Calculated properties

[vdW-DF-cx] Co2Ir3Mo (#2): net spin moment = 0.29 μ_B/atom
[r2SCAN+U] V2ZrRb2O8 (#147), (0001) surface plane: surface energy per unit area = 0.15 J/m^2
[r2SCAN shifted to the HSE06 gap] InS (#139): long-wavelength index of refraction = 3.26, ε_∞ = 10.6, n(589 nm) = 3.92, optical anisotropy Δn in the long-wavelength limit = 0.238, birefringence Δn at 589 nm = 0.411, direct optical absorption onset E_onset at 1 μm⁻¹ = 1.67 eV
[r2SCAN+U] NiYF6 (#2): mean local plus induced spin moment per Ni atom = 1 Bohr magnetons
[DFT (r2SCAN)] AlNi2MgLa8 (#44): modulus of the aluminum nuclear quadrupole coupling e²Qq/h = 1.88 MHz, highest-frequency Al NQR line = 0.545 MHz
[r2SCAN+rVV10] SmTlS2 (#166): mean Bader effective charge Q_B of Tl = 0.61 e, mean Bader effective charge Q_B of Sm = 1.93 e, mean Bader effective charge Q_B of S = -1.27 e
[hybrid DFT (HSE06)] a-O0.6Sr0.2Ti0.2, electrons trapped by the film itself, average over sites (remark: this method failed its lab check; a learned potential made the glass): transition level ε(0/-1) measured from the VBM = 4.03 eV, transition level ε(0/-1) measured down from the CBM = 0.77 eV, transition level ε(0/-2) measured from the VBM = 4.56 eV, transition level ε(0/-2) measured down from the CBM = 0.25 eV
[DFT (r2SCAN)] MgNiIn3 (P21/m): width of the hyperbolic region = 0.00 eV, mean interband ε″ (800–2500 nm) = 53
[revM06] Hg3ZnTe4 (#160): calculated direct band gap = 1.636 eV
[r2SCAN+rVV10] HgEuNaSb (#216): effective valence band density of states (300 K) = 1.6e+20 cm^-3, energy separation to the next valence band of the same spin = 0.26 eV, absolute energy difference between the majority- and minority-spin VBMs = 0.62 eV
[DFT (r2SCAN)] Y6Ag2Zn (Immm): lightness (L*) = 80, a* value = -1, CIELAB b* = 3, metric chroma C*_ab = 3
[r2SCAN+rVV10] C14H8N2O6U (#2), (101) surface plane, top layer half a plane of O2H2, then 2 H: surface energy per unit area = 0.33 J/m^2
[r2SCAN+rVV10] KZnInCl4 (P21/m): B_0 = 17 GPa
[r2SCAN+rVV10] InPS4 (#14): B_0 = 16 GPa
[DFT (r2SCAN)] Y6IrSi2 (P-62m): volume = 25.1 A^3/atom
[DFT (r2SCAN)] Y2Mn2Ga2C (C2/m): d ln M/d ln V = 0.90, bulk modulus under hydrostatic loading = 84.4 GPa
[PBE0] ScAlCO (R-3m): net spin moment = 0.00 μ_B/atom
[r2SCAN+rVV10] HfRb2Br2F4 (#139): volume = 25.9 A^3/atom
[DFT (r2SCAN)] chalcostibite CuSbS2 (Pnma): ε_∞ = 12.0
[DFT (r2SCAN)] Zn4YBa (#71), using the CaYZn4 cell parameters: D(E) averaged from about 0.2 eV below to about 0.2 eV above E_F = 0.764 states/eV per atom
[HSE06 with spin–orbit coupling] AlSO4F (#15), mobile electrons: peak τ-scaled power factor σS²/τ at room temperature = 3.0 ×10¹⁰ W/(m K² s), peak τ-scaled power factor σS²/τ at 600 K = 8.3 ×10¹⁰ W/(m K² s), peak τ-scaled power factor σS²/τ at 900 K = 15 ×10¹⁰ W/(m K² s)
[r2SCAN+rVV10] Im-3m Li(100) on Fd-3m SrPd2(100), fit 3: work per unit area to separate the interface into two free surfaces = 1.90 J/m^2, minimum distance across the interface d_min = 2.39 angstrom, contact potential = -0.793 eV
[r2SCAN+rVV10] Fm-3m AcH2(110) on Fm-3m LiF(100): minimum distance across the interface d_min = 2.16 angstrom, dipole potential step across the interface = 0.743 eV
[DFT (r2SCAN)] Zr9In3N10 (#166): net spin moment = 0.00 μ_B/atom
[DFT (r2SCAN)] AlAg2F5 (#71), 300 K: median group velocity of heat-carrying phonons along the direction of highest thermal conductivity = 2.6 km/s, median lifetime of heat-carrying phonons along the direction of highest thermal conductivity = 0.56 ps
[DFT (r2SCAN)] Ni2GeSe4 (#62): nearest-neighbour Ge–Se distance = 2.36 angstrom, nearest-neighbour Ni–Se distance = 2.45 angstrom
[r2SCAN+U+rVV10] Co(H2SeO3)2Cl2·2H2O (P21/c): EFG tensor eigenvalue V_zz for Cl = 5.23 ×10²¹ V/m², EFG asymmetry parameter η at the Cl site = 0.76, modulus of the chlorine nuclear quadrupole coupling e²Qq/h = 10.3 MHz, highest-frequency Cl NQR line = 5.64 MHz
[DFT (r2SCAN)] Ba2AgBiO6 (C2/m): electron band mass = 1.30 m_e
[HSE06 with spin–orbit coupling] Ba3CrN3 (P63/m), electrons: absolute Seebeck coefficient S(T = 300 K) at doping level N = 1e+18 cm⁻³ = -13 uV/K, absolute Seebeck coefficient S(T = 300 K) at doping level N = 1e+19 cm⁻³ = -13 uV/K, absolute Seebeck coefficient S(T = 300 K) at doping level N = 1e+20 cm⁻³ = -10 uV/K, absolute Seebeck coefficient S(T = 300 K) at doping level N = 1e+21 cm⁻³ = 7 uV/K
[hybrid DFT (HSE06)] AlNb0.75Ta0.25O4 (#12), chemically disordered alloy: calculated bandgap = 5.19 eV
[DFT (r2SCAN)] Ba3Ga2Al4 (P-6m2): number of 3p electrons per aluminum atom in filled states = 2.6, centroid of the occupied Al 3p PDOS (E_F = 0) = -1.90 eV
[DFT (r2SCAN)] CuZrHf (#123): modulus of elasticity in shear = 54.6 GPa, elastic modulus (E) = 142 GPa, transverse contraction ratio = 0.30, ρ = 9.75 g/cm³, bulk modulus under hydrostatic loading = 121 GPa, Ranganathan–Ostoja-Starzewski anisotropy index = 0.37